When holmium ferrite perovskite is calculated with DFT-r2SCAN, the Neel temperature without 4f moments is 612 K, the mean field temperature without 4f moments is 832 K, the Curie Weiss temperature without 4f moments is -778 K, the magnon bandwidth is 96 meV and the fastest magnon speed is 33 km/s.
When NdVGe$_3$ (P6$_3$/mmc, hexagonal) is calculated with DFT-r2SCAN, the Neel temperature without 4f moments is 696 K, the mean field temperature without 4f moments is 1090 K, the magnon bandwidth is 441 meV and the fastest magnon speed is 130 km/s.
When GaCu$_2$SmSr$_2$O$_7$ (Ima2) is calculated with DFT-r2SCAN, the Neel temperature without 4f moments is 208 K, the mean field temperature without 4f moments is 366 K, the Curie Weiss temperature without 4f moments is -321 K, the magnon bandwidth is 424 meV and the fastest magnon speed is 130 km/s.